Within r2SCAN, GdO3Sc [R-3] (600 K) is found to have a frequency below which phonons contribute 50% of κL of 55 cm-1 and a frequency below which phonons contribute 90% of κL of 210 cm-1. Within r2SCAN, AgPtF6 [P-1] (at 300 K) is found to have a frequency below which phonons contribute 50% of κL of 38 cm-1 and a frequency below which phonons contribute 90% of κL of 94 cm-1.